Ag3NbS3Se (R3m) by DFT (r2SCAN) → unit cell volume (hexagonal axes) 673.4 Å³, number of formula units Z 3
Hg2TeS (Cm) by DFT-LDA → unit cell volume 695.8 Å³, number of atoms in the cell 24, volume per atom 28.99 Å³
CsKNaP (P-3m1) by vdW-DF3-opt2 (remark: doubtful: it relaxed to a cell whose proportions differ from the given one's by over 8%) → conventional cell volume (Z = 2) 270.6 Å³, volume per atom 33.82 Å³
Nb2C (P-3m1) by hybrid DFT (HSE06) → unit cell volume (Z = 1) 41.68 Å³, volume per atom 13.89 Å³
Cd3ZnGe4O12 (R-3) by DFT (r2SCAN) → volume of the unit cell (hexagonal axes) 1315 Å³, number of formula units Z 6, volume per atom 10.96 Å³
Nb2SC MAX phase (P63/mmc) by PET-MAD-S 1.6 (machine-learned potential) → volume of the conventional unit cell (Z = 2) 111.8 Å³
GaAl2BAs4 (Pmm2) by DFT-LDA → volume of the unit cell (Z = 1) 158.8 Å³
CuAl2-type CuIn2 by PET-OMat-S (machine-learned potential) → volume of the unit cell (Z = 4) 244.8 Å³